First-principles data

Crystal  Space group  Method  Remark  Result
cubic HfO₂(110) (distorted by relaxation)/fcc Pt(110) junction, which rearranged  -  r2SCAN+rVV10  an idealized interface; this method failed its lab check  reciprocal of the frozen-ion interface capacitance per unit area 0.9 m²/F; clamped-ion EOT penalty 0.3 angstrom
Rh3Sb2As2  P21/c  DFT (r2SCAN)  -  occupation n_4s per As atom 1.7; As 4s-band center vs. E_F (occupied states) -11.77 eV; occupation n_4p per As atom 3.3; As 4p-band center vs. E_F (occupied states) -4.12 eV